HgGeSe in C2/m
functional: r2SCAN with spin–orbit coupling
remark: The undoped crystal's own electrons and holes change the coefficient by 10 μV/K or more up to 10²⁰ per cm³ at 300 K, up to 10²⁰ at 600 K and up to 10²⁰ at 900 K, and the second set's often at heavier doping and lower temperature too. Those values, of which some even have their sign reversed, hang on the overlap, and on giving electrons and holes the same relaxation time. r2SCAN can close a real gap. HSE06 gives these bands no gap
undoped Seebeck coefficient (best conducting, 300 K): -22 μV/K
undoped Seebeck coefficient (best conducting, 600 K): -39 μV/K
undoped Seebeck coefficient (best conducting, 900 K): -53 μV/K
undoped Seebeck coefficient (second, 300 K): -1 μV/K

BaTe₂ in I4/mcm, #140, antimony incorporated on the tellurium sublattice
functional: r2SCAN+rVV10 with HSE06 band edges
unpaired electrons (charge 0): 1
unpaired electrons (charge -1): 0.00

tetragonal molybdenum disilicide (101) with a tetragonal tin(110) overlayer
functional: r2SCAN+rVV10
work of separation: 2.07 J/m²
shortest distance across: 2.78 Å
contact potential: -0.586 eV

Ca₂Pd₂Bi in Immm, #71
functional: DFT-r2SCAN
unscreened plasma energy of free electrons: 3.76 eV
least unscreened plasma energy over polarisations: 0.65 eV
lowest plasmon: 10.88 eV
sunlight absorbed by an opaque piece: 48 %
daylight through a 10 nm film: 27 %
width of hyperbolic range: 1.03 eV

AgTlI₂ in I4/mcm, #140, at a pressure of 2 GPa
functional: MS2
theoretical band gap: 1.47 eV

C₈H₁₁N₃O₄ in P2₁, #4
functional: r2SCAN+rVV10
mean Bader basin volume (C): 8.2 Å³
mean Bader basin volume (H): 3.9 Å³
mean Bader basin volume (O): 16.4 Å³
mean Bader basin volume (N): 15.2 Å³

Ca₃Cu₄Zn₄ in I4̄3m, #217
functional: DFT-r2SCAN
states at the Fermi level: 0.37 per eV per atom

ScNb4Te8 in P63/mmc
functional: r2SCAN+rVV10
net magnetic moment: 0.00 μB per atom

B2 HoHg(110) contact on orthorhombic germanium monosulfide (001)
functional: r2SCAN+rVV10 with HSE06 band edges
remark: this method failed a lab check: a barrier's change between two metals on one substrate; 4f levels left out
electron barrier: 1.21 eV
hole barrier: 0.48 eV

Pt₂Au₄Ga in P4/mmm, #123
functional: DFT-r2SCAN
density: 18.09 g/cm³
energy above competing phases: 27 meV/atom
cohesive energy: 4.18 eV/atom
states at Fermi level: 0.26 per eV per atom

Rb₂NaVOF₅ in I4mm, #107
functional: r2SCAN+U shifted to the HSE06 gap
refractive index at long wavelengths: 1.55
electronic permittivity: 2.39
refractive index at 589 nm: 1.56
birefringence at long wavelengths: 0.154
birefringence at 589 nm: 0.167
Abbe number: 57

Hf₅Sb₉ in P4/n, #85
functional: DFT-r2SCAN
nearest neighbours (Hf–Sb): 2.91 Å

CrRh₄ZnGa₂ in P4/mmm, #123
functional: DFT-r2SCAN
field gradient Vzz (Zn): -0.15 ×10²¹ V/m²
field gradient's asymmetry (Zn): 0.79
quadrupole coupling size (Zn): 0.429 MHz
highest NQR line (Zn): 0.117 MHz

CaY₂Al₉ in R3̄m, #166
functional: DFT-r2SCAN
wavelength (dip in reflectance): 510 nm
reflectance (dip in reflectance): 62 %

YB₆ in Pm3̄m, #221
functional: r2SCAN+D3
longitudinal speed of sound: 8.92 km/s
transverse speed of sound: 4.83 km/s
Debye temperature: 687 K
lab value: Debye temperature 922 K

Ba₂Pb(AsO₄)₂ in R3̄m, #166
functional: DFT-r2SCAN
r2SCAN gap without the coupling: 4.48 eV

alpha-FeSO₄
functional: r2SCAN+U
energy above hull: 0.0 meV/atom
density: 3.61 g/cm³
lab value: density 3.65 g/cm³ (α, CrVO4 type, powder, X-ray density)

BaCd2 in Imma, La substituting for Ba, 1 in 8
functional: DFT-r2SCAN
density of states within about 0.4 eV of the Fermi level: 0.766 states/eV per atom

MgCd₂ZnSe₄ in I4̄, #82
functional: r2SCAN and r2SCAN+rVV10
refractive indices for light polarised (across c): 2.407
refractive indices for light polarised (along c): 2.388

HoHSe in P6̄m2, #187
functional: DFT-r2SCAN
largest Pockels coefficient: 1.34 pm/V
largest n3r: 29.5 pm/V
largest n3r over the permittivity along the field: 2.27 pm/V

Mn₃Co₂IrSi₆ in C2/m, #12
functional: MACE-MPA-0 (machine-learned potential)
shear modulus (Hill average): 81.78 GPa
Young's modulus (Hill average): 221.0 GPa
highest zone-centre vibration of the computed cell: 351.8 cm⁻¹
energy of mixing from MnCoSi2 and MnIrSi2 in the P4/mmm structure: 3.801 meV/atom
Poisson's ratio (Hill average): 0.351
longitudinal speed of sound in a polycrystal: 6.603 km/s

PbSeCl in C2/m, #12
functional: DFT-HSE06
theoretical band gap: 1.72 eV

Sc₂Rh₄GaAl in P4/mmm, #123
functional: DFT-r2SCAN
wavelength (dip in reflectance): 500 nm
reflectance (dip in reflectance): 31 %

Mg₂GeSiN₄ in I4̄2m, #121
functional: DFT-PBEsol
hole mass (harmonic mean over directions): 1.393 m_e